Calculated properties

Task: estimate the revTPSS result for Ru₂B₃ (No. 194).
Answer: magnetic moment 0.00 μB/formula unit

Q: What does hybrid DFT (HSE06) give for Co2VGe2 (I4/mmm) (remark: doubtful: the cells may be in different spin or electronic states, so their differences needn't come from the stated change; another spin order may be lower)?
A: The net moment is 3.03 μB/formula unit.

Q: What does DFT (r2SCAN) give for Ba₂SnNbO₆ (No. 225)?
A: The magnetic moment is 0.00 μB per formula unit.

Q: What does DFT (r2SCAN) give for La₆InSi₂ (No. 71)?
A: The magnetic moment per formula unit is 0.73 μB.

Task: estimate the DFT (r2SCAN) result for Cs₂Na₁₀Pt₁₄Cu₈Zn (No. 12).
Answer: M_tot per f.u. 0.00 μ_B

Q: What does r2SCAN+rVV10 give for BaSi₂O₅ (No. 147)?
A: The net magnetic moment is 0.00 μB per formula unit.

Q: What does HSEsol give for Cs₂TiI₂Br₄ (No. 139)?
A: The net magnetic moment is 0.00 μB/formula unit.

Q: What does DFT (r2SCAN) give for RbTlSnSe₄ (No. 23)?
A: The total magnetic moment is 0.00 μB/formula unit.